With r²SCAN, we obtain for Co3PbSn5 (C2/m) a conventional cell volume of 790.9 Å³ and a number of formula units Z of 4. Calculations on WRh2 (Cmcm) with r2SCAN+rVV10 yield a cell volume V (Z = 4) of 169.7 Å³ and a volume per atom of 14.14 Å³. With r²SCAN, we obtain for Lu2ScCuO6 (P-1) a conventional cell volume (Z = 1) of 118.3 Å³. Calculations on L21 TaFe2Ga with GGA-PBEsol yield a cell volume (Z = 4) of 199.3 Å³.